Boltzmann equation in r²SCAN+rVV10, with Be's mass set to 65.4 run on chalcopyrite As2BeSi, temperature: 300, mass of: Be, mass: 65.4 finished: share of the lattice thermal conductivity that is tunnelling between modes at 300 K by the Boltzmann equation in r2SCAN, with one element's mass changed = 0.51 %, share of the heat-carrying phonons' scattering that is by four-phonon collisions at 300 K by the Boltzmann equation in r2SCAN, with one element's mass changed = 7.0 %, free path beyond which half of the heat is carried at 300 K by the Boltzmann equation in r2SCAN, with one element's mass changed = 234.2 nm, lattice thermal conductivity along a at 300 K by the Boltzmann equation in r2SCAN, with one element's mass changed = 47.21 W/(m K), lattice thermal conductivity along b at 300 K by the Boltzmann equation in r2SCAN, with one element's mass changed = 47.21 W/(m K), lattice thermal conductivity along c at 300 K by the Boltzmann equation in r2SCAN, with one element's mass changed = 44.64 W/(m K)
Boltzmann equation in r²SCAN, with Bi's mass set to 138.9 run on Al5Bi3O12 (space group Ia-3d, no. 230), temperature: 300, mass of: Bi, mass: 138.9 finished: share of the lattice thermal conductivity that is tunnelling between modes at 300 K by the Boltzmann equation in r2SCAN, with one element's mass changed = 46.01 %, share of the heat-carrying phonons' scattering that is by four-phonon collisions at 300 K by the Boltzmann equation in r2SCAN, with one element's mass changed = 15.3 %, free path beyond which half of the heat is carried at 300 K by the Boltzmann equation in r2SCAN, with one element's mass changed = 21.0 nm, lattice thermal conductivity along a at 300 K by the Boltzmann equation in r2SCAN, with one element's mass changed = 2.46 W/(m K), lattice thermal conductivity along b at 300 K by the Boltzmann equation in r2SCAN, with one element's mass changed = 2.46 W/(m K), lattice thermal conductivity along c at 300 K by the Boltzmann equation in r2SCAN, with one element's mass changed = 2.46 W/(m K)
Boltzmann equation in r²SCAN, with Sc's mass set to 300 run on Cl4NaSc (space group Pbcn, no. 60), temperature: 300, grain: 20, mass of: Sc, mass: 300.0 finished: share of the lattice thermal conductivity that is tunnelling between modes at 300 K by the Boltzmann equation in r2SCAN, with one element's mass changed = 26.43 %, share of the heat-carrying phonons' scattering that is by four-phonon collisions at 300 K by the Boltzmann equation in r2SCAN, with one element's mass changed = 13.9 %, free path beyond which half of the heat is carried at 300 K by the Boltzmann equation in r2SCAN, with one element's mass changed = 14.4 nm, lattice thermal conductivity along a at 300 K by the Boltzmann equation in r2SCAN, with one element's mass changed = 0.56 W/(m K), lattice thermal conductivity along b at 300 K by the Boltzmann equation in r2SCAN, with one element's mass changed = 0.50 W/(m K), lattice thermal conductivity along c at 300 K by the Boltzmann equation in r2SCAN, with one element's mass changed = 0.85 W/(m K)
Boltzmann equation in r²SCAN+rVV10, with Sr's mass set to 40.1 run on Ga2S5Sr2 (space group P-3m1, no. 164), temperature: 300, mass of: Sr, mass: 40.1 finished: share of the lattice thermal conductivity that is tunnelling between modes at 300 K by the Boltzmann equation in r2SCAN, with one element's mass changed = 4.14 %, share of the heat-carrying phonons' scattering that is by four-phonon collisions at 300 K by the Boltzmann equation in r2SCAN, with one element's mass changed = 8.8 %, free path beyond which half of the heat is carried at 300 K by the Boltzmann equation in r2SCAN, with one element's mass changed = 26.0 nm, lattice thermal conductivity along a at 300 K by the Boltzmann equation in r2SCAN, with one element's mass changed = 6.97 W/(m K), lattice thermal conductivity along b at 300 K by the Boltzmann equation in r2SCAN, with one element's mass changed = 6.97 W/(m K), lattice thermal conductivity along c at 300 K by the Boltzmann equation in r2SCAN, with one element's mass changed = 1.61 W/(m K)